Computed values

1. Cs2NpO4 (I4/mmm, #139): r2SCAN+U number of 5p electrons per cesium atom in filled states 5.9, occupied Cs 5p band center relative to the valence band maximum -7.29 eV, number of 6d electrons per neptunium atom in filled states 1.7, occupied Np 6d band center relative to the valence band maximum -3.13 eV, number of 5f electrons per neptunium atom in filled states 3.6, occupied Np 5f band center relative to the valence band maximum -1.47 eV
2. Rb2CuZnF6 (Pmmm, #47): r2SCAN+U number of 4p electrons per rubidium atom in filled states 6.0, occupied Rb 4p band center relative to the valence band maximum -7.97 eV, number of 3d electrons per copper atom in filled states 9.1, occupied Cu 3d band center relative to the valence band maximum -3.70 eV, number of 3d electrons per zinc atom in filled states 10, occupied Zn 3d band center relative to the valence band maximum -3.58 eV
3. Ba3Nb2O2(PO4)4 (P-1): r2SCAN number of 5p electrons per barium atom in filled states 6.0, occupied Ba 5p band center relative to the valence band maximum -10.19 eV, number of 4d electrons per niobium atom in filled states 2.6, occupied Nb 4d band center relative to the valence band maximum -3.89 eV, number of 3p electrons per phosphorus atom in filled states 1.0, occupied P 3p band center relative to the valence band maximum -4.84 eV
4. C5H8BrCuF2NO2 (P21/m, #11): r2SCAN+rVV10 number of 2p electrons per fluorine atom in filled states 5.7, occupied F 2p band center relative to the valence band maximum -3.28 eV